When Sr2Fe2Ge2N [No. 12] is calculated with DFT-r2SCAN, the distance to the convex hull is 0.0 meV/atom, the cohesive energy is 4.18 eV atom⁻¹, the N(E_F) is 0.26 per eV per atom, the unenhanced Sommerfeld coefficient γ is 4.34 mJ/(mol K²) and the mass density is 5.41 g cm⁻³.

When Mg3Zn6Ga5 [No. 59] is calculated with DFT-r2SCAN, the distance to the convex hull is 41 meV/atom, the cohesive energy is 2.08 eV atom⁻¹, the N(E_F) is 0.21 per eV per atom, the unenhanced Sommerfeld coefficient γ is 7.0 mJ/(mol K²) and the mass density is 5.70 g cm⁻³.